Computed values

| Crystal | Space group | Method | Unit cell volume (20 atoms) [Å³] | Volume per atom [Å³] |
|---|---|---|---|---|
| TlSbP2S6 | P21 | HSE06 | 525.6 | 26.28 |